Computed values

tetragonal GdCr2Ge2 (gadolinium chromium germanide) (I4/mmm), keeping the NpCr2Ge2 lattice / DFT-PBEsol / net magnetization: 1.40 Bohr magnetons per atom
orthorhombic Ca3RuO5 (calcium ruthenium oxide) (P212121) / DFT (r2SCAN) / net magnetization: 0.00 Bohr magnetons per atom
heideite (FeTi2S4) / DFT (r2SCAN) / net magnetization: 0.31 Bohr magnetons per atom
Y2Co2Cu (Immm) / hybrid DFT (HSE06) (remark: doubtful: the cell isn't fully relaxed) / net magnetization: 0.48 Bohr magnetons per atom
tetragonal NiMn5N5 (nickel manganese nitride) (P4/mmm) / DFT (r2SCAN) / net magnetization: 0.00 Bohr magnetons per atom
cubic intermetallic CrAl3 (Pm-3m) / DFT (r2SCAN) / net magnetization: 0.73 Bohr magnetons per atom
cubic Mn3Ni24Ge4Sb (Pm-3m) / DFT (r2SCAN) / net magnetization: 0.62 Bohr magnetons per atom
tetragonal intermetallic MnCoAl2 (I4/mmm) / DFT (r2SCAN) / net magnetization: 0.00 Bohr magnetons per atom
hexagonal intermetallic Sc6Co5Al7 (P63/mcm) / DFT (r2SCAN) / net magnetization: 0.04 Bohr magnetons per atom
orthorhombic CsCuTe2S2 (P212121) / DFT (r2SCAN) / net magnetization: 0.00 Bohr magnetons per atom
monoclinic Ga2B3 (gallium boride) (C2/m) / DFT (r2SCAN) / net magnetization: 0.00 Bohr magnetons per atom
monoclinic Pr2Ti2O7 / DFT (r2SCAN) (remark: 4f moments left out) / net magnetization: 0.00 Bohr magnetons per atom